Simulation summary

BiHgBaRb (F-43m) | TPSS | volume of the conventional unit cell 627.5 Å³ | number of formula units Z 4
HgTe (F-43m) | rev-vdW-DF2 | volume of the conventional unit cell (8 atoms) 286.5 Å³
CuAgCs2F6 (I4/mmm) | r2SCAN+U | volume of the conventional unit cell 332.8 Å³ | number of formula units Z 2
TaV3Mo8 (Cmmm) | DFT (r2SCAN) | volume of the conventional unit cell (24 atoms) 364.6 Å³
Mo2TiS6 (Cm) | rev-vdW-DF2 | volume of the conventional unit cell 322.0 Å³ | number of formula units Z 2
CuLi3O3 (P42/mnm) | r2SCAN+U | volume of the conventional unit cell 267.4 Å³ | number of formula units Z 4
Al3Ag4 (I4/mmm) | DFT (PBEsol) | volume of the conventional unit cell (Z = 2) 226.7 Å³ | volume per atom 16.20 Å³
Mg3MnTe4 (I-42m) | r2SCAN+rVV10 | volume of the conventional unit cell (16 atoms) 525.4 Å³
SnSiGe2 (P3m1) | DFT (PBEsol) | volume of the conventional unit cell 198.4 Å³ | number of formula units Z 2
WFe2B4 (Immm) | DFT (r2SCAN) | volume of the conventional unit cell 117.0 Å³ | number of formula units Z 2
Ta2SrBaO6 (Amm2) | MACE-MPA-0 (machine-learned potential) | volume of the conventional unit cell 277.5 Å³ | number of atoms in the cell 20
Ti2PbBaO6 (I4mm) | PET-OMat-S+D3(BJ) (machine-learned potential) | volume of the conventional unit cell (Z = 2) 259.7 Å³